Simulation summary

Calculations on RhCo3Ni2Ga6 [I4/mmm] with PBEsol+DMFT yield a Sommerfeld coefficient γ of 28.61 mJ/(mol K²). With DFT-r2SCAN, we obtain for Nb2Ge [I4/mcm] a formation energy relative to the convex hull of 85 meV atom⁻¹, a cohesive energy of 6.01 eV/atom, a N(EF) of 0.62 per eV per atom, an unrenormalised electronic heat capacity coefficient of 4.38 mJ/(mol K²) and a calculated density of 8.40 g/cm³. With r2SCAN, harmonic, we obtain for V7Ge [Pm-3] an upper edge divided by lower edge of the lowest-frequency gap in the r2SCAN phonon spectrum (set to 1 without a gap) of 1, a r2SCAN-calculated energy of zero-point motion of 41.2 meV atom⁻¹ and a harmonic vibrational entropy at 298 K from r2SCAN of 205.6 J/(mol K). With PET-MAD, harmonic, at constant volume, on a structure that the potential relaxed and DFT didn't, we obtain for InRuAs2 [Pmn2_1] a harmonic vibrational heat capacity at T = 298 K using a machine-learning force field (MLFF) of 93.6 J/(mol K). With r2SCAN+rVV10, we obtain for luzonite-type In0.75Ga0.25As [P-43m] a vibrational entropy at 50 K of 11.0 J/(mol K), a vibrational entropy at 100 K of 28.2 J/(mol K), a vibrational entropy at 200 K of 55.4 J/(mol K), a vibrational entropy at 298 K of 73.8 J/(mol K), a vibrational entropy at 600 K of 107.6 J/(mol K) and a vibrational entropy at 1000 K of 132.8 J/(mol K). Calculations on OsMnPb2O8 [Cmmm] with DFT-r2SCAN yield a formation energy relative to the convex hull of 183 meV atom⁻¹, a cohesive energy of 4.50 eV/atom, a N(EF) of 0.13 per eV per atom, an unrenormalised electronic heat capacity coefficient of 3.7 mJ/(mol K²), a calculated density of 8.77 g/cm³ and a formation energy with SOC of -1.156 eV/atom. Calculations on HfRhPtAu [Pmmm] with PBEsol+DMFT yield a Sommerfeld coefficient γ of 0.704 mJ/(mol K²). Calculations on Ir2NiAu2 [R-3m] with PBEsol+DMFT yield a Sommerfeld coefficient γ of 14.975 mJ/(mol K²). With r2SCAN+rVV10, we obtain for CoCs2S2 [Ibam] an isochoric molar heat capacity at 50 K of 57.0 J/(mol K), an isochoric molar heat capacity at 100 K of 89.5 J/(mol K), an isochoric molar heat capacity at 200 K of 112.0 J/(mol K), an isochoric molar heat capacity at 298 K of 118.5 J/(mol K), an isochoric molar heat capacity at 600 K of 123.0 J/(mol K) and an isochoric molar heat capacity at 1000 K of 124.0 J/(mol K). Calculations on amorphous B57Si43 oxide with r2SCAN+rVV10 (remark: a learned potential made the glass) yield a phonon entropy at 300 K of 1.66 k_B per atom and a zero-point energy of 119 meV atom⁻¹. With PBEsol+DMFT, we obtain for Fe7CoB4 [Amm2] (pressurized to 9 GPa) a Sommerfeld coefficient γ of 127.9 mJ/(mol K²). Calculations on Fe3Ge [Pm-3m] (+1% axial strain in the [001] direction) with PBEsol+DMFT yield a Sommerfeld coefficient γ of 104.16 mJ/(mol K²). With DFT-r2SCAN, we obtain for RbNbO(AsO4)Cl [P4/nmm] an isochoric molar heat capacity at 50 K of 54.9 J/(mol K), an isochoric molar heat capacity at 100 K of 99.9 J/(mol K), an isochoric molar heat capacity at 200 K of 148.5 J/(mol K), an isochoric molar heat capacity at 298 K of 173.7 J/(mol K), an isochoric molar heat capacity at 600 K of 206.1 J/(mol K) and an isochoric molar heat capacity at 1000 K of 216.9 J/(mol K). With PBEsol+DMFT, we obtain for AgCuNi8 [P4/m] a Sommerfeld coefficient γ of 220.0 mJ/(mol K²). Calculations on delta′-Ti2N with PBEsol+DMFT yield a Sommerfeld coefficient γ of 3.660 mJ/(mol K²). With DFT-r2SCAN, we obtain for Mg2Ag7Sn2Sb [Cmmm] a formation energy relative to the convex hull of 137 meV atom⁻¹, a cohesive energy of 2.71 eV/atom, a N(EF) of 0.31 per eV per atom, an unrenormalised electronic heat capacity coefficient of 8.9 mJ/(mol K²), a calculated density of 7.96 g/cm³ and a formation energy with SOC of 0.009 eV/atom. Calculations on IrCoLa2O6 [P2_1/c] with DFT-r2SCAN yield a formation energy relative to the convex hull of 26 meV atom⁻¹, a cohesive energy of 6.08 eV/atom, a N(EF) of 0.20 per eV per atom, an unrenormalised electronic heat capacity coefficient of 4.8 mJ/(mol K²), a calculated density of 8.34 g/cm³ and a formation energy with SOC of -2.421 eV/atom. With PBEsol+DMFT, we obtain for RhAs [Pnma] a Sommerfeld coefficient γ of 2.136 mJ/(mol K²). Calculations on CoPtGe4 [R-3m] with DFT-r2SCAN yield a formation energy relative to the convex hull of 57 meV atom⁻¹, a cohesive energy of 4.47 eV/atom, a N(EF) of 0.23 per eV per atom, an unrenormalised electronic heat capacity coefficient of 3.18 mJ/(mol K²), a calculated density of 9.23 g/cm³ and a formation energy with SOC of -0.147 eV/atom. With DFT-r2SCAN, we obtain for ordered Hf0.5Zr0.5H2 [P4/mmm] a mean linear expansion coefficient α at 300 K of 5.567 10⁻⁶/K, an overall Grueneisen parameter (T = 300 K) of 1.324, a heat capacity Cp at 300 K of 29.811 J/(mol K) and an absolute entropy at 298.15 K of 37.26 J/(mol K). Calculations on InCu4Ca [F-43m] with PET-OMAD-S (machine-learned potential) yield a lowest optical-branch frequency at the BZ center (negative for an imaginary mode) of 102.8 cm⁻¹, a mean linear expansion coefficient α at 300 K of 18.65 10⁻⁶/K, an overall Grueneisen parameter (T = 300 K) of 1.971, a heat capacity Cp at 300 K of 147.90 J/(mol K) and an absolute entropy at 298.15 K of 218.46 J/(mol K). Calculations on ScMnO3 [P2_1/c] with r2SCAN+U yield an isochoric molar heat capacity at 50 K of 9.5 J/(mol K), an isochoric molar heat capacity at 100 K of 33.0 J/(mol K), an isochoric molar heat capacity at 200 K of 73.5 J/(mol K), an isochoric molar heat capacity at 298 K of 95.0 J/(mol K), an isochoric molar heat capacity at 600 K of 116.0 J/(mol K) and an isochoric molar heat capacity at 1000 K of 121.5 J/(mol K). With r2SCAN+U, we obtain for Ca2Mn2O5 [Cm] a formation energy relative to the convex hull of 70 meV atom⁻¹, a N(EF) of 0.06 per eV per atom, an unrenormalised electronic heat capacity coefficient of 1.35 mJ/(mol K²) and a calculated density of 4.05 g/cm³. Calculations on PrRu2Al10 [Cmcm] with DFT-r2SCAN yield a formation energy relative to the convex hull of 0.0 meV atom⁻¹, a N(EF) of 0.22 per eV per atom, an unrenormalised electronic heat capacity coefficient of 6.8 mJ/(mol K²) and a calculated density of 4.77 g/cm³. With PBEsol+DMFT, we obtain for Co4Pt7 [P-1] a Sommerfeld coefficient γ of 231.4 mJ/(mol K²). Calculations on Sn2GaAu3 [I4/mmm] with DFT-r2SCAN yield a formation energy relative to the convex hull of 85 meV atom⁻¹, a cohesive energy of 3.35 eV/atom, a N(EF) of 0.38 per eV per atom, an unrenormalised electronic heat capacity coefficient of 5.34 mJ/(mol K²), a calculated density of 11.35 g/cm³ and a formation energy with SOC of -0.073 eV/atom. Calculations on La2Co12Si7 [P-6] with DFT-r2SCAN yield a formation energy relative to the convex hull of 80 meV atom⁻¹, a cohesive energy of 5.01 eV/atom, a N(EF) of 0.66 per eV per atom, an unrenormalised electronic heat capacity coefficient of 32.6 mJ/(mol K²) and a calculated density of 7.19 g/cm³. Calculations on NiRhSb [P4/nmm] with PBEsol+DMFT yield a Sommerfeld coefficient γ of 1.221 mJ/(mol K²). With r2SCAN+U, we obtain for σ-Ni2P2O7 a vibrational entropy at 50 K of 9 J/(mol K), a vibrational entropy at 100 K of 38 J/(mol K), a vibrational entropy at 200 K of 110 J/(mol K), a vibrational entropy at 298 K of 174 J/(mol K), a vibrational entropy at 600 K of 320 J/(mol K) and a vibrational entropy at 1000 K of 448 J/(mol K). Calculations on MnEuH5 [Pnma] with DFT-r2SCAN yield a formation energy relative to the convex hull of 0.0 meV atom⁻¹, a cohesive energy of 2.81 eV/atom, a N(EF) of 0.14 per eV per atom, an unrenormalised electronic heat capacity coefficient of 2.31 mJ/(mol K²) and a calculated density of 5.80 g/cm³. With DFT-r2SCAN, we obtain for CuSn with Au on 5 of 10 Cu sites and Zn on 3 of 10 Sn sites a reaction volume change ΔV/V0 (elements → compound) of 1.27 %, a ΔHf of -0.0996 eV/atom and an energy above the convex hull of competing phases of 0.042 eV/atom. Calculations on AlNb5As2 [I4/mcm] with DFT-r2SCAN yield a formation energy relative to the convex hull of 0.0 meV atom⁻¹, a cohesive energy of 5.78 eV/atom, a N(EF) of 0.47 per eV per atom, an unrenormalised electronic heat capacity coefficient of 8.88 mJ/(mol K²) and a calculated density of 7.99 g/cm³.